{"compound": "Ti3TaC2", "space_group": "#6", "method": "PET-OMat-S (machine-learned potential)", "lowest optical phonon frequency at Γ (imaginary shown as negative) [1/cm]": 155.2}
{"compound": "SnLi2F6", "space_group": "#162", "method": "DFT (r2SCAN)", "formation energy relative to the convex hull [meV/atom]": 0.0, "cohesive energy per atom [eV per atom]": 4.29, "mass density [g/cc]": 4.28, "formation energy with SOC [eV per atom]": -2.988}
{"compound": "(10-11)-oriented Pt5Ba surface", "space_group": "#191", "system": "terminated by Pt over BaPt2", "method": "DFT (r2SCAN)", "work function [eV]": 3.97}
{"compound": "MgPd2Ag", "space_group": "Fm-3m", "method": "DFT (LDA)", "remark": "doubtful: it includes the strain energy of another functional's geometry", "total energy with respect to the P4/mmm structure [meV/atom]": 13.58}
{"compound": "La2BiH3", "space_group": "C2/m", "method": "r²SCAN shifted to the HSE06 gap + spin-orbit coupling", "static refractive index n(0)": 3.69, "electronic contribution to the dielectric constant": 13.6, "index of refraction n for 589 nm light": 3.35, "Δn(λ → ∞)": 0.155, "refractive-index anisotropy at 589 nm": 0.476, "E_onset (direct absorption, α = 1/μm) [eV]": 0.88}
{"compound": "Al4AuYGe2", "space_group": "#166", "method": "DFT (r2SCAN)", "N(EF) [per eV per atom]": 0.18}
{"compound": "Y8AsTe4Se3", "space_group": "#166", "method": "r²SCAN+rVV10", "4d-projected local density of states at the Fermi level per eV per yttrium atom": 0.61, "4s-projected local density of states at the Fermi level per eV per arsenic atom": 0.006, "4p-projected local density of states at the Fermi level per eV per arsenic atom": 0.047, "5s-projected local density of states at the Fermi level per eV per tellurium atom": 0.004, "5p-projected local density of states at the Fermi level per eV per tellurium atom": 0.073, "4p-projected local density of states at the Fermi level per eV per selenium atom": 0.040}
{"compound": "WMnCa2O6", "space_group": "#146", "system": "temp. 600 K", "method": "r²SCAN+U", "intragranular κ_lat along the a axis (grain size 100 nm) [W/(m K)]": 2.1, "grain-interior phonon thermal conductivity parallel to b at 100 nm grain size [W/(m K)]": 2.1, "intragrain lattice thermal conductivity along c for a grain size of 100 nm [W/(m K)]": 1.6}